DFT results

We ran r²SCAN with spin–orbit coupling on free holes in CuHgInTe₃ [Cm] (remark: The undoped crystal's own electrons and holes change the coefficient by 10 μV/K or more up to 10¹⁹ per cm³ at 300 K, up to 10¹⁹ at 600 K and up to 10²⁰ at 900 K, and the second set's often at heavier doping and lower temperature too. Those values, of which some even have their sign reversed, hang on the gap, and on giving electrons and holes the same relaxation time. r2SCAN usually makes a gap too narrow. HSE06 gives these bands a gap of 0.34 eV) and found that its peak τ-scaled power factor σS²/τ at 300 K is 4.6 ×10¹⁰ W/(m K² s), its peak τ-scaled power factor σS²/τ at 600 K is 16 ×10¹⁰ W/(m K² s) and its peak τ-scaled power factor σS²/τ at 900 K is 31 ×10¹⁰ W/(m K² s).
When Mg8RhGa2 [C2/m] is calculated with r2SCAN meta-GGA, the bare plasma frequency ωpl is 4.98 eV, the square root of the mean-square Fermi velocity is 7.81 ×10⁵ m/s, the ρ·λ is 16.3 ×10⁻¹⁶ Ω m², the minimum unscreened plasma frequency is 4.63 eV, the ωp,max is 5.18 eV and the product of resistivity and electron mean free path along the most favourable axis is 15.3 ×10⁻¹⁶ Ω m².